Computed values

formula	symmetry	functional	unit cell volume (12 atoms) [Å³]	volume per atom [Å³]
ordered WSe₁.₅Te₀.₅	Pmn2₁	PBE+D3(BJ)	252.6	21.05